Simulation summary

According to r²SCAN, half-Heusler ScAuSn (space group F-43m) has a mean vibrational wavenumber of the Sc sublattice of 207 cm-1, a mean vibrational wavenumber of the Au sublattice of 99 cm-1 and a mean vibrational wavenumber of the Sn sublattice of 133 cm-1. At the r²SCAN+rVV10 shifted to the HSE06 gap level, monoclinic Tl2MnPa2S6 (space group #12) shows a calculated offset of the absorption onset above the band gap of 0.18 eV, a lowest photon energy with direct absorption coefficient α_dir ≥ 10 μm⁻¹ of 2.42 eV, a linear absorption coefficient (direct transitions, 589 nm) of 5.7 per μm and a photovoltaic efficiency limit of a 0.5 μm film from direct optical transitions of 23.8 %. At the HSE level, orthorhombic La3Zn2Ga (space group #65) shows a lowest q = 0 optical phonon frequency ν_opt (minus sign if imaginary) of 36.32 cm-1. At the r²SCAN level, monoclinic BaPt2AlSn (space group #11) shows an electronic density of states N(E_F) with SO coupling of 0.59 per eV per atom. At the r²SCAN+rVV10 level, Cmcm ScGe2(010) on I4/mcm AgAuF4(100) shows a shortest interatomic distance across the interface of 1.85 angstrom and an interfacial dipole of -3.23 eV. According to r²SCAN+rVV10, amorphous Si50Al25P25 oxide (remark: a learned potential made the glass; this method failed its lab check; its conductivities tend to be low) has a harmonic (Allen-Feldman) thermal conductivity at 100 K of 0.437 W/(m K), a harmonic (Allen-Feldman) thermal conductivity at 150 K of 0.602 W/(m K), a harmonic (Allen-Feldman) thermal conductivity at 200 K of 0.717 W/(m K), a harmonic (Allen-Feldman) thermal conductivity at 250 K of 0.801 W/(m K), a harmonic (Allen-Feldman) thermal conductivity at 400 K of 0.951 W/(m K) and a harmonic (Allen-Feldman) thermal conductivity at 500 K of 1.01 W/(m K). According to r²SCAN+rVV10, Li2PbNpBr8 (space group P-1) has a Np magnetic moment of 2.97 Bohr magnetons. According to r²SCAN+D3(BJ), tetragonal magnesium monosulfide (space group #136) has a relative permittivity ε_r (electronic contribution, averaged over directions) of 3.631, a direction-averaged n(0) of 1.905 and a n_e − n_o of -0.004. As measured, MgS (Fm-3m) has a refractive index of 2.271 (at 589 nm, 298 K). As measured, MgS (rock-salt, Fm-3m) has an electronic permittivity of 5.11.